- TlSbB2O6 (Cc): r2SCAN meta-GGA volume of the unit cell 510.8 Å³, number of formula units Z 4
- B2AsP (P-4m2): DFT-LDA volume of the unit cell (Z = 3) 148.0 Å³
- RhCu2Al2 (R3m): GGA-PBEsol volume of the unit cell (hexagonal axes, 15 atoms) 199.2 Å³
- B3P2Sb (I-4m2): GGA-PBEsol volume of the unit cell 161.7 Å³, number of atoms in the cell 12, volume per atom 13.48 Å³
- ordered Si2.5Ge0.5P4 (Cc): GGA-PBEsol volume of the unit cell 1126 Å³, number of atoms in the cell 56
- SrBiPO6 (P312): GGA-PBEsol volume of the unit cell 120.8 Å³, number of atoms in the cell 9
- Sr3CaZn2 (P4/mmm): r2SCAN meta-GGA volume of the unit cell 213.9 Å³, number of formula units Z 1, volume per atom 35.65 Å³
- Al5P2As2Bi (R3m): HSE06 hybrid DFT volume of the unit cell (hexagonal axes, Z = 3) 704.3 Å³
- scheelite-type CaMoO4 (I41/a): HSE06+D3 volume of the unit cell (Z = 4) 303.4 Å³
- Zr4CN3 (R-3m): GGA-PBEsol volume of the unit cell (hexagonal axes, Z = 3) 289.0 Å³
- RbCl2 (I4/mmm): GGA-PBEsol volume of the unit cell (12 atoms) 409.1 Å³
- ZrTi2MoSi8 (C222): PET-OMAD-S (machine-learned potential) volume of the unit cell (24 atoms) 342.3 Å³
- Tl2Ti2O5 (C2/m): r2SCAN meta-GGA volume of the unit cell (18 atoms) 291.8 Å³
- Sr2FeCrO5 (Ima2): r²SCAN+U volume of the unit cell 479.9 Å³, number of atoms in the cell 36, volume per atom 13.33 Å³
- Ca2IrPtN2 (Pmmm): PET-OMat-S (machine-learned potential) volume of the unit cell (6 atoms) 102.8 Å³
- low cristobalite (silicon(IV) oxide): PET-OMAD-S (machine-learned potential) volume of the unit cell 178.2 Å³, number of atoms in the cell 12
- Rb2HgAuCl6 (C2/m): r²SCAN+rVV10 volume of the unit cell (20 atoms) 579.8 Å³
- Sb2Se3 (P-3m1): rev-vdW-DF2 volume of the unit cell (Z = 1) 139.0 Å³
- Co2As2O7 (cobalt(II) pyroarsenate) (P-31m): r²SCAN+U volume of the unit cell 149.1 Å³, number of formula units Z 1
- ZrScP4 (P6/mmm): DFT-LDA volume of the unit cell (Z = 1) 94.13 Å³
- L12 Fe3Ga (Pm-3m): r²SCAN+rVV10 volume of the unit cell (4 atoms) 47.75 Å³
- stannite-type Cu2CdSnTe4: r2SCAN meta-GGA volume of the unit cell (Z = 2) 483.9 Å³
- Cu2NiIn (Cmcm): r2SCAN meta-GGA volume of the unit cell (16 atoms) 213.3 Å³, volume per atom 13.33 Å³
- GeTe2 (germanium ditelluride) (R-3m): optB86b-vdW volume of the unit cell (hexagonal axes, Z = 3) 247.1 Å³, volume per atom 27.46 Å³
- perovskite lanthanum indium oxide: HSE06 hybrid DFT volume of the unit cell (Z = 4) 279.9 Å³, volume per atom 13.99 Å³
- Sn (Cmcm): HSE06 hybrid DFT volume of the unit cell 909.8 Å³, number of atoms in the cell 24
- SnHf6Ge7 (C2/m): GGA-PBEsol volume of the unit cell 519.6 Å³, number of formula units Z 2
- GaAl4N2As3 (I-4m2): PBEsol+D3(BJ) volume of the unit cell (Z = 2) 340.6 Å³, volume per atom 17.03 Å³
- MnCo2Ni (P4/mmm): PET-OMat-S (machine-learned potential) (remark: not the ground state) volume of the unit cell 43.13 Å³, number of formula units Z 1
- ordered InTa0.5Nb0.5O4 (P2): MACE-MPA-0+D3(BJ) (machine-learned potential) volume of the unit cell (12 atoms) 148.4 Å³
- AgMg2GaS4 (Pmn21): r²SCAN+rVV10 volume of the unit cell (Z = 2) 351.0 Å³
- MgTiO3 (magnesium titanium trioxide) (P4mm): SCAN volume of the unit cell (Z = 1) 61.40 Å³, volume per atom 12.28 Å³